Simulation summary

formula & space group & method & remark & result \\
\hline
manganotapiolite (manganese tantalate) & - & r2SCANh & - & cell volume V 211.0 Å³; number of atoms in the cell 18; volume per atom 11.72 Å³ \\
niobium titanium nitride NbTi3N4 & Pmmm & r2SCAN+SOC & - & volume of the unit cell 78.53 Å³; number of atoms in the cell 8 \\
Fe-Pd-Mn-Co compound Fe2PdMnCo5 & Cm & PBEsol & doubtful & volume of the unit cell 198.5 Å³; number of formula units Z 2 \\
TaNb4CN4 & P-6m2 & HSE06 & - & conventional cell volume 107.9 Å³; number of formula units Z 1 \\
Lu6WO12 & R-3 & r2SCAN & - & cell volume (hexagonal axes) 734.1 Å³; number of formula units Z 3 \\
HgMn3S2Se2 & R3m & SevenNet-0 (machine-learned potential) & not the ground state & volume of the unit cell (hexagonal axes, Z = 3) 611.7 Å³ \\
hexagonal zinc(II) selenide & - & r2SCAN+D3(BJ) & - & unit cell volume 89.07 Å³; number of atoms in the cell 4; volume per atom 22.27 Å³ \\
Sr4PBiSe & I4mm & SCAN+rVV10 & - & volume of the unit cell (14 atoms) 517.1 Å³ \\
La-Mg-Zr compound La2MgZr & P4/mmm & r2SCAN & - & cell volume V 119.9 Å³; number of formula units Z 1 \\
barium dysprosium nickel oxide BaDy2NiO5 & Pnma & r2SCAN+U & - & conventional cell volume (36 atoms) 489.6 Å³ \\
Rh-Cu-Zn compound RhCuZn2 & P4/mmm & r2SCAN & - & cell volume 51.56 Å³; number of atoms in the cell 4; volume per atom 12.89 Å³ \\
KTO & Pm-3m & HSE06 & - & unit-cell volume 63.35 Å³; number of atoms in the cell 5 \\
Heusler SnTiRu2 & - & revPBE & - & unit cell volume 252.6 Å³; number of formula units Z 4; volume per atom 15.79 Å³ \\
lanthanum magnesium arsenide LaMg3As3 & R3m & r2SCAN+rVV10 & - & conventional cell volume (hexagonal axes) 529.6 Å³; number of atoms in the cell 21 \\
strontium calcium fluoride SrCa2F6 & P-3m1 & PET-MAD-S 1.6 (machine-learned potential) & - & unit cell volume (9 atoms) 129.7 Å³ \\
Ta-Nb-Ir-Ni compound Ta5NbIr2Ni4 & I4/mmm & r2SCAN & - & unit cell volume 353.0 Å³; number of atoms in the cell 24 \\